Simulation summary

Crystal	Symmetry	Case	Functional	Remark	Result
amorphous C80Si20 at 3.101 g/cm³	-	-	r²SCAN+rVV10	a learned potential made the glass; the glass is under strong stress	harmonic heat capacity (100 K) 0.120 J/(g K); harmonic heat capacity (150 K) 0.262 J/(g K); harmonic heat capacity (200 K) 0.416 J/(g K); harmonic heat capacity (250 K) 0.566 J/(g K); harmonic heat capacity (300 K) 0.704 J/(g K); harmonic heat capacity (400 K) 0.934 J/(g K)
InSnSb	R3m, no. 160	-	r²SCAN+rVV10	-	states at the Fermi level per eV per atom of its element (In 5s) 0.085; states at the Fermi level per eV per atom of its element (In 5p) 0.40; states at the Fermi level per eV per atom of its element (Sn 5s) 0.077; states at the Fermi level per eV per atom of its element (Sn 5p) 0.35; states at the Fermi level per eV per atom of its element (Sb 5s) 0.061; states at the Fermi level per eV per atom of its element (Sb 5p) 0.20
Cd₂Sn₂GeTe₃Se₂	R3m, no. 160	-	r²SCANh	-	energy of formation -0.39 eV/atom
Ba2Au3GaSb4	P-4m2	-	r²SCAN+rVV10	-	states at Fermi level with spin-orbit coupling 0.28 per eV per atom
(010)-oriented Sr₃Pd₂Sb₄ surface	C2/m, no. 12	Sr₃Pd₂Sb₄-terminated, with Sr₃Pd₂Sb₄ beneath	r²SCAN+rVV10	-	work function 3.73 eV
lithium tetrathiophosphate	P4̄3m, no. 215	-	DFT-PBEsol	-	volume 19.2 Å³/atom
antiperovskite potassium auride oxide	-	-	B1WC	-	calculated band gap 1.57 eV
LiAg₂SbS₄	I4̄, no. 82	-	DFT-PBEsol	-	lowest optical phonon at the zone centre (negative if imaginary) 27.70 cm⁻¹
Rh₃Si₄	Pnma, no. 62	-	DFT-r2SCAN	-	permittivity at 633 nm (ε1) 14; permittivity at 633 nm (ε2) 18
PtSn4 on ZnO(0001)	-	-	r²SCAN with HSE06 band edges	this method failed its lab check	electron barrier -0.26 eV; hole barrier 2.76 eV
Sr4Nb3O10	I4/mmm	-	DFT-r2SCAN	-	calculated band gap 0.00 eV
melt-quenched amorphous Ge₀.₄₁Te₀.₂₂As₀.₂₁Se₀.₁₆	-	-	r²SCAN+rVV10	a learned potential made the glass	density 5.13 g/cm³
inverse weberite ZnFeF₅·2H₂O	-	-	r²SCAN+U	-	calculated least direct gap 3.28 eV
AgZnGaS3	Cm	(010) surface, ending in AgZnGaS3 over AgZnGaS3, from the bulk band edges	DFT-HSE06	-	surface electron affinity 4.16 eV
Ca₂TaWN₅	Cmc2₁, no. 36	calculated at 600 K	DFT-r2SCAN	-	median free path (heat carriers) 4.3 nm; median speed (heat carriers) 2.4 km/s; median lifetime (heat carriers) 1.9 ps
CeZrN₂Te	P2₁/m, no. 11	-	DFT-r2SCAN	-	energy above hull 21 meV/atom; cohesive energy 6.03 eV/atom; density 6.41 g/cm³; formation energy with spin-orbit coupling -1.726 eV/atom